Simulation summary

DFT-r2SCAN run on Pd2HfSb in P4/mmm finished: mean Bader charge on palladium atoms = -0.81 e, mean Bader charge on hafnium atoms = 1.78 e, mean Bader charge on antimony atoms = -0.16 e
r²SCAN+rVV10 run on Cs3AgCa2Cl9 in P-3m1 finished: mean Bader charge on cesium atoms = 0.88 e, mean Bader charge on silver atoms = 0.89 e, mean Bader charge on calcium atoms = 1.58 e, mean Bader charge on chlorine atoms = -0.74 e
r²SCAN+rVV10 run on Cs3B3Se10 in P-1, #2 finished: mean Bader charge on cesium atoms = 0.81 e, mean Bader charge on boron atoms = 0.86 e, mean Bader charge on selenium atoms = -0.50 e
DFT-r2SCAN run on RhZr3Sc3Te2 in P-62m, #189 finished: mean Bader charge on scandium atoms = 1.30 e, mean Bader charge on zirconium atoms = 0.82 e, mean Bader charge on rhodium atoms = -2.79 e, mean Bader charge on tellurium atoms = -1.78 e